Formula & Symmetry & Case & Functional & Result \\
\hline
Ba3Pd6Al2 & Im-3m, No. 229 & - & r2SCAN & avg. Bader charge (Ba) 1.11 e; avg. Bader charge (Pd) -0.92 e; avg. Bader charge (Al) 1.14 e \\
ordered Ge0.2Si0.8C & I-4, No. 82 & temperature: 300 & r2SCAN & κ_L along the highest-κ direction at 300 K (r2SCAN, BTE) 166.27 W/(m·K); κ_L (avg., isotopically pure, 300 K, r2SCAN-BTE) 195.86 W/(m·K); τ_4ph⁻¹/τ_tot⁻¹ for heat-carrying modes (r2SCAN-BTE, T = 300 K) 0.9 %; MFP below which phonons contribute 50% of κ_lat at 300 K (r²SCAN, BTE) 718.3 nm; BTE-calculated LTC along the a axis at 300 K using r2SCAN 166.27 W/(m·K); phonon thermal conductivity along b at 300 K from r²SCAN Boltzmann transport calculations 166.27 W/(m·K) \\
Na3VH6 & R-3 & on the lattice of Na3CrH6 & PET-OMat-S (machine-learned potential) & lowest ω_opt(Γ) (< 0 if imaginary) -225.5 cm-1 \\
AgZnInF6 & P-31c, No. 163 & conduction-band electrons & HSE06 + spin-orbit coupling & Seebeck coefficient S at T = 900 K and doping concentration 1e+18 cm⁻³ -548 uV/K; Seebeck coefficient S at T = 900 K and doping concentration 1e+19 cm⁻³ -352 uV/K; Seebeck coefficient S at T = 900 K and doping concentration 1e+20 cm⁻³ -170 uV/K \\